DFT results

- Bi12GeO20 in I23: DFT-r2SCAN unit cell volume 1059 Å³, number of atoms in the cell 66
- Cr6CN2 in P-31m: DFT-r2SCAN unit cell volume (Z = 1) 93.24 Å³
- c-Zr3N4 in I-43d: DFT-r2SCAN unit cell volume (28 atoms) 311.1 Å³, volume per atom 11.11 Å³
- K4CuP2 in R-3m: DFT-PBEsol unit cell volume (hexagonal axes) 680.6 Å³, number of formula units Z 3
- Ba2ZrGeO6 in Fm-3m: DFT-r2SCAN unit cell volume 530.5 Å³, number of formula units Z 4
- Ga4PAs3 in P3m1: PET-OMat-S (machine-learned potential) unit cell volume 184.4 Å³, number of formula units Z 1, volume per atom 23.05 Å³
- HfZrNbN3 (hafnium zirconium niobium nitride) in Imm2: SevenNet-0 (machine-learned potential) unit cell volume (12 atoms) 141.0 Å³, volume per atom 11.75 Å³
- ordered AlAs0.5P0.5 in P-4m2: PBE+D3(BJ) unit cell volume (4 atoms) 85.74 Å³